1. tetragonal Co3Fe2Mn5 in P4/mmm, +2% biaxial strain in the (100) plane, other dimensions held: DFT-PBEsol spin polarisation near the Fermi level 78.85 %, largest spin moment on one atom 2.720 μB, energy relative to the unstrained cell 13.18 meV/atom, mean in-plane stress, positive in tension 9.115 GPa
2. tetragonal FeMn4Ta5 in P4/mmm, (110)-oriented surface, 4.3 Å film: DFT-PBEsol (remark: doubtful) spin polarisation near the Fermi level -21.32 %
3. orthorhombic Ti3WO8 in Immm, -2.4% biaxial strain in the (001) plane: DFT (r2SCAN) spin polarisation near the Fermi level 45.54 %, largest spin moment on one atom 0.764 μB, energy relative to the unstrained cell 25.22 meV/atom, mean in-plane stress, positive in tension -15.90 GPa